1. BaSrTi$_{2}$N$_{4}$ (space group P4mm): r2SCAN energy above hull 14 meV/atom, cohesive energy 5.60 eV/atom, density 5.12 g/cm³
2. pyrochlore Bi2Sn2O7 (space group Fd-3m), electrons: r²SCAN with spin–orbit coupling Seebeck coefficient at 300 K (doping 1e+18 per cm³) -398 μV/K, Seebeck coefficient at 300 K (doping 1e+19 per cm³) -208 μV/K, Seebeck coefficient at 300 K (doping 1e+20 per cm³) -67 μV/K, Seebeck coefficient at 300 K (doping 1e+21 per cm³) -69 μV/K